r2SCAN+rVV10 predicts that Tl2YAcSe4 (space group P2/m) has an electron m* (∥ a) of 0.52 m_e, a conduction-band effective mass along b of 0.95 m_e and an electron effective mass perpendicular to the ab plane of 3.9 m_e.